Simulation summary

| Formula | Symmetry | Case | Functional | Remark | Result |
|---|---|---|---|---|---|
| hexagonal RbCoCl₃ | P6₃/mmc | - | DFT-HSE06 | - | computed minimum direct band gap 4.31 eV |
| PtBi₂/6H-SiC(0001) Schottky contact | - | - | r2SCAN with HSE06 band edges | this method failed its lab check | φ_Bn 1.42 eV; φ_Bp 1.49 eV |
| monoclinic Y₆N₅ | C2/m | - | DFT-r2SCAN | - | bulk modulus 138 GPa |
| monoclinic CuInW₂O₈ | C2/c | - | DFT-HSE06 | - | computed minimum direct band gap 1.75 eV; bandgap calculated with spin–orbit coupling (SOC) 1.67 eV; computed smallest direct gap including spin–orbit coupling (SOC) 1.72 eV |
| tetragonal Na₄CP₂O₇·2H₂O | P-4 | - | r2SCAN+rVV10 | - | conduction-band effective mass parallel to the ab plane 42 m0 |
| NbCo2Ir | Ama2 | - | DFT-r2SCAN | - | Co-projected spin moment magnitude from a calculation with spin-orbit coupling 1.31 Bohr magnetons |
| hexagonal Tb₃Mn₂C₆ | P6₃/m | - | DFT-r2SCAN | - | Curie temperature excluding 4f moments 765 K; T_MF (4f moments excluded) 1150 K; paramagnetic Curie temperature θ_p with 4f moments omitted 1120 K; magnon bandwidth 543 meV |
| orthorhombic ZrSi₂C₃ | Imm2 | -1.2% biaxial strain parallel to (100) | DFT-PBEsol | - | computed band gap 0.20 eV |